First-principles data

r2SCAN+rVV10 predicts that KUH2Br8 (P-1) has a field gradient Vzz (K) of -1.15 ×10²¹ V/m², a field gradient's asymmetry (K) of 0.67, a quadrupole coupling size (K) of 1.67 MHz, a highest NQR line (K) of 0.895 MHz, a field gradient Vzz (H) of 1.66 ×10²¹ V/m² and a field gradient's asymmetry (H) of 0.02.